Calculated properties

When Ba4PTe2I (space group I4/mmm) is calculated with r2SCAN, the volume of the unit cell (16 atoms) is 680.1 Å³.
When chalcopyrite copper aluminum disulfide is calculated with PBE+D3(BJ), the volume of the unit cell (Z = 4) is 289.6 Å³.
When Ca2AuN (space group Cmcm) is calculated with SG4, the volume of the unit cell (16 atoms) is 307.8 Å³ and the volume per atom is 19.24 Å³.
When Ti3TaMo8 (space group Immm) is calculated with SG4, the volume of the unit cell is 372.8 Å³ and the number of formula units Z is 2.
When Cs3NaTe4 (space group Immm) is calculated with HSE06, the volume of the unit cell is 796.0 Å³ and the number of formula units Z is 2.
When ZrNiSn (space group Cmcm) is calculated with r2SCAN+D3(BJ), the volume of the unit cell is 222.0 Å³ and the number of atoms in the cell is 12.
When α-magnesium is calculated with r2SCAN, the volume of the unit cell is 45.17 Å³, the number of atoms in the cell is 2 and the volume per atom is 22.58 Å³.
When CeBr2Cl2 (space group P2/c) is calculated with r2SCAN+rVV10, the volume of the unit cell is 329.7 Å³ and the number of formula units Z is 2.
When KPdRuF7 (space group C2/c) is calculated with r2SCAN, the volume of the unit cell (40 atoms) is 656.0 Å³.
We ran r2SCAN on La4SbSeS2 (space group Pmmm) and found that its volume of the unit cell (Z = 1) is 230.6 Å³.
We ran r2SCAN on Ti2IrNiSi2 (space group Pmn21) and found that its volume of the unit cell (12 atoms) is 165.6 Å³.
When SrZn2GaGe (space group Fmm2) is calculated with HSE06, the volume of the unit cell is 409.7 Å³, the number of atoms in the cell is 20 and the volume per atom is 20.48 Å³.